DFT results

| compound | symmetry | theory | remark | result |
|---|---|---|---|---|
| Pu2O2ICl | No. 99 | DFT-HSE06 | another spin order may be lower | total spin moment 10.00 μB/formula unit |
| Hf8Fe4B | No. 227 | DFT-r2SCAN | - | total spin moment per formula unit 0.00 μB |
| NbWO5 | No. 15 | r2SCAN+U | - | net magnetic moment 0.00 μB per formula unit |
| Ba2ScFeO6 | Fm-3m | DFT-r2SCAN | not the ground state | magnetic moment 3.0 μB per formula unit |
| La3Ni | No. 62 | DFT-r2SCAN | - | total magnetic moment 0.00 μB per formula unit |
| V4Co2C | No. 227 | DFT-PBE | - | net magnetisation per formula unit 1.8 μB |
| Cu2CrMnO4 | No. 15 | PBE+U | another spin order may be lower | total spin moment 7.00 μB/formula unit |
| Ba8HfSn7O24 | I4/mmm | DFT-r2SCAN | - | magnetic moment 0.00 μB per formula unit |
| Zr3Ni5 | P4/mmm | DFT-r2SCAN | - | net moment 0.00 μB/formula unit |
| Zr2Al3C3Bi2 | P63/mmc | r2SCAN+rVV10 | - | total magnetic moment 0.00 μB/formula unit |
| CaPaP2 | I41/amd | DFT-r2SCAN | - | magnetic moment per formula unit 0.00 μB |
| Sc4In3Al | No. 123 | DFT-r2SCAN | - | net moment per formula unit 0.00 μB |
| TbRh2In | No. 225 | DFT-r2SCAN | 4f moments left out | total spin moment 0.00 μB/formula unit |
| TbHf4N6 | No. 63 | DFT-r2SCAN | 4f moments left out | net magnetisation per formula unit 0.00 μB |
| Mn3OF5 | No. 12 | r2SCAN+U | - | net magnetisation per formula unit 0.00 μB |
| brownmillerite-type Sr2In2O5 | - | DFT-r2SCAN | - | total spin moment 0.00 μB per formula unit |
| ZnNi(CN)4 | No. 66 | DFT-r2SCAN | - | net moment per formula unit 0.00 μB |
| KNbSI4 | C2 | DFT-HSE06 | - | total spin moment per formula unit 0.00 μB |
| Bi3Te3BrCl2 | No. 157 | r2SCAN+D3 | - | net magnetisation per formula unit 0.00 μB |
| ZrTiCoSi2 | No. 119 | DFT-PBE | another spin order may be lower | magnetic moment 1.22 μB per formula unit |
| PtCd | No. 198 | DFT-r2SCAN | - | total magnetic moment per formula unit 0.00 μB |
| Sr2TiMoO6 | No. 12 | r2SCAN+U | - | total magnetic moment 0.00 μB/formula unit |
| Na4GaVN4 | No. 18 | DFT-r2SCAN | - | total magnetic moment per formula unit 0.00 μB |
| NaSr4LaTi4V2N12 | No. 99 | DFT-PBEsol | - | magnetic moment per formula unit 0.00 μB |